Simulation summary

* Pt2Si (100)/Cu2ZnSnSe4 (100) interface: r2SCAN+rVV10 with HSE06 band edges (remark: this method failed a lab check: a barrier's change between two metals on one substrate) electron barrier 0.282 eV, hole barrier 0.482 eV
* monoclinic TaAs2 (#12), valence-band holes: r2SCAN+SOC (remark: The undoped crystal's own electrons and holes change the coefficient by 10 μV/K or more up to 10²⁰ per cm³ at 300 K, up to 10²⁰ at 600 K and up to 10²¹ at 900 K, and the second set's often at heavier doping and lower temperature too. Those values, of which some even have their sign reversed, hang on the overlap, and on giving electrons and holes the same relaxation time. r2SCAN can close a real gap. HSE06 gives these bands no gap) Seebeck coefficient at 900 K (doping 1e+18 per cm³) -25 μV/K, Seebeck coefficient at 900 K (doping 1e+19 per cm³) -23 μV/K, Seebeck coefficient at 900 K (doping 1e+20 per cm³) -7 μV/K, Seebeck coefficient at 900 K (doping 1e+21 per cm³) 68 μV/K
* monoclinic Ba2InF7 (#14): r2SCAN shifted to the HSE06 gap refractive index at long wavelengths 1.53, electronic permittivity 2.34, refractive index at 589 nm 1.54, birefringence at long wavelengths 0.006, birefringence at 589 nm 0.006, Abbe number 88
* HfS3/GeS bilayer: HSE06 with r2SCAN's spin-orbit shift calculated lower sheet's gap 2.380 eV, calculated upper sheet's gap 1.937 eV
* tetragonal Rb3Na2Cl3F2 (#139): r2SCAN+rVV10 nearest neighbours (Na–F) 2.29 Å, nearest neighbours (Na–Cl) 2.68 Å, nearest neighbours (Rb–Cl) 3.18 Å
* tetragonal CoGaCrO4 (#91): r2SCAN+U mean Bader basin volume (Co) 11.2 Å³, mean Bader basin volume (Ga) 6.9 Å³, mean Bader basin volume (Cr) 7.7 Å³, mean Bader basin volume (O) 11.8 Å³
* a-SiCN (atomic ratio Si:C:N = 31:39:30, density 3.157 g/cm³): r2SCAN+rVV10 (remark: a learned potential made the glass; this method failed its lab check; its conductivities tend to be low) Allen-Feldman thermal conductivity (100 K) 0.506 W/(m K), Allen-Feldman thermal conductivity (150 K) 0.854 W/(m K), Allen-Feldman thermal conductivity (200 K) 1.13 W/(m K), Allen-Feldman thermal conductivity (250 K) 1.34 W/(m K), Allen-Feldman thermal conductivity (400 K) 1.70 W/(m K), Allen-Feldman thermal conductivity (500 K) 1.82 W/(m K)
* WCrMn (Imma): r2SCAN plasma frequency 2.65 eV, rms Fermi velocity 1.87 ×10⁵ m/s, resistivity times mean free path 14.2 ×10⁻¹⁶ Ω m², lowest plasma frequency 2.49 eV, highest plasma frequency 2.73 eV, resistivity times mean free path along best axis 13.7 ×10⁻¹⁶ Ω m²
* rhombohedral Sc2Ir3Si (#166): r2SCAN bulk modulus 212 GPa
* tetragonal SrCrGe (#129): PBEsol (remark: not the ground state) net moment 0.98 μB/atom
* tetragonal Hf2Ti3Co2Pd13 (#123): r2SCAN (remark: the magnetic order is undecided) net moment 0.00 μB/atom
* γ-TiAl, [001]–[110] shear strain: +3.6%: PBEsol lowest optical phonon at the zone centre (negative if imaginary) 262.0 cm⁻¹
* Ibam SiS2(010) on I-42m Cu2HgSiTe4(001): r2SCAN+rVV10 with HSE06 band edges valence offset (film less substrate) -2.53 eV, conduction offset (film less substrate) 0.65 eV
* monoclinic Na2CuCl4 (#12): r2SCAN+U net moment 0.00 μB/atom
* AgIr(SO4)2 (C2/m), C on O's site, site 8j at 0.02 0.26 0.29, in the growth that favours it most: r2SCAN with HSE06 band edges formation energy with Fermi level in mid gap 4.54 eV
* hexagonal W7MoSe16 (#187), Mo(3d5/2) photoemission peak: HSE06 binding energy from the valence band top 227.11 eV